We ran PBE on Zr3Cu4Pb2 (space group P-62m, No. 189) and found that its cell volume is 168.7 Å³, its number of formula units Z is 1 and its volume per atom is 18.75 Å³.
When Rb3Np2PuS6 (space group C2/m) is calculated with r2SCAN+rVV10, the cell volume is 683.5 Å³ and the number of atoms in the cell is 24.